DFT results

r2SCAN+rVV10 run on orthorhombic Br5Ga2LiSn [Cmc2_1] finished: Ga 4s PDOS per atom integrated over occupied states = 1.9, occupied Ga 4s band center relative to the valence band maximum = -3.14 eV, Ga 4p PDOS per atom integrated over occupied states = 0.9, Sn 5s PDOS per atom integrated over occupied states = 1.9, occupied Sn 5s band center relative to the valence band maximum = -5.11 eV, Sn 5p PDOS per atom integrated over occupied states = 1.5
r²SCAN run on tetragonal Ba2BiCu4Sb3 [P-4m2] finished: Ba 5p PDOS per atom integrated over occupied states = 6.0, E_F-referenced center of mass of the occupied Ba 5p partial DOS = -13.61 eV, Cu 3d PDOS per atom integrated over occupied states = 9.8, E_F-referenced center of mass of the occupied Cu 3d partial DOS = -2.89 eV, Bi 6s PDOS per atom integrated over occupied states = 1.9, E_F-referenced center of mass of the occupied Bi 6s partial DOS = -11.09 eV
r²SCAN run on trigonal KO6PtTe [P312] finished: K 3p PDOS per atom integrated over occupied states = 6.0, E_F-referenced center of mass of the occupied K 3p partial DOS = -11.22 eV, Pt 5d PDOS per atom integrated over occupied states = 7.3, E_F-referenced center of mass of the occupied Pt 5d partial DOS = -4.38 eV, Te 5s PDOS per atom integrated over occupied states = 0.8, E_F-referenced center of mass of the occupied Te 5s partial DOS = -9.78 eV
r²SCAN run on orthorhombic GeMoPt2Si2 [Pmc2_1] finished: Mo 4d PDOS per atom integrated over occupied states = 5.6, E_F-referenced center of mass of the occupied Mo 4d partial DOS = -3.00 eV, Pt 5d PDOS per atom integrated over occupied states = 8.9, E_F-referenced center of mass of the occupied Pt 5d partial DOS = -4.52 eV, Ge 4s PDOS per atom integrated over occupied states = 1.4, E_F-referenced center of mass of the occupied Ge 4s partial DOS = -9.64 eV
r²SCAN run on RbPoO2(OH) [P-1] finished: H 1s PDOS per atom integrated over occupied states = 0.3, occupied H 1s band center relative to the valence band maximum = -5.44 eV
r²SCAN run on cubic AsINa6O5 [F-43m] finished: I 5p PDOS per atom integrated over occupied states = 5.6, occupied I 5p band center relative to the valence band maximum = -2.22 eV
r²SCAN run on tetragonal Au3Ca2Ge4Rh [P-4m2] finished: Rh 4d PDOS per atom integrated over occupied states = 8.5, E_F-referenced center of mass of the occupied Rh 4d partial DOS = -2.53 eV, Au 5d PDOS per atom integrated over occupied states = 9.6, E_F-referenced center of mass of the occupied Au 5d partial DOS = -5.51 eV, Ge 4s PDOS per atom integrated over occupied states = 1.6, E_F-referenced center of mass of the occupied Ge 4s partial DOS = -8.82 eV
r²SCAN run on tetragonal MgPd15Sb4 [P4/mmm] finished: Pd 4d PDOS per atom integrated over occupied states = 9.4, E_F-referenced center of mass of the occupied Pd 4d partial DOS = -3.04 eV, Sb 5s PDOS per atom integrated over occupied states = 1.6, E_F-referenced center of mass of the occupied Sb 5s partial DOS = -10.09 eV, Sb 5p PDOS per atom integrated over occupied states = 3.0, E_F-referenced center of mass of the occupied Sb 5p partial DOS = -5.08 eV
r2SCAN+U run on orthorhombic CuO4SnZn [Imma] finished: Cu 3d PDOS per atom integrated over occupied states = 9.2, occupied Cu 3d band center relative to the valence band maximum = -3.34 eV, Zn 3d PDOS per atom integrated over occupied states = 9.9, occupied Zn 3d band center relative to the valence band maximum = -4.85 eV, Sn 5s PDOS per atom integrated over occupied states = 0.6, occupied Sn 5s band center relative to the valence band maximum = -6.92 eV
r²SCAN run on monoclinic HfNTi [C2/m] finished: Hf 5d PDOS per atom integrated over occupied states = 2.7, E_F-referenced center of mass of the occupied Hf 5d partial DOS = -2.22 eV, Ti 3d PDOS per atom integrated over occupied states = 2.7, E_F-referenced center of mass of the occupied Ti 3d partial DOS = -1.93 eV, N 2p PDOS per atom integrated over occupied states = 4.1, E_F-referenced center of mass of the occupied N 2p partial DOS = -5.27 eV
r²SCAN run on cubic Cu13La [Fm-3c] finished: La 5d PDOS per atom integrated over occupied states = 2.3, E_F-referenced center of mass of the occupied La 5d partial DOS = -2.81 eV, La 4f PDOS per atom integrated over occupied states = 0.2, E_F-referenced center of mass of the occupied La 4f partial DOS = -2.10 eV, Cu 3d PDOS per atom integrated over occupied states = 9.8, E_F-referenced center of mass of the occupied Cu 3d partial DOS = -3.13 eV
r²SCAN run on La2Ir5P2 [P4/mmm] finished: La 5d PDOS per atom integrated over occupied states = 2.3, E_F-referenced center of mass of the occupied La 5d partial DOS = -3.34 eV, La 4f PDOS per atom integrated over occupied states = 0.3, E_F-referenced center of mass of the occupied La 4f partial DOS = -2.13 eV, Ir 5d PDOS per atom integrated over occupied states = 7.9, E_F-referenced center of mass of the occupied Ir 5d partial DOS = -2.87 eV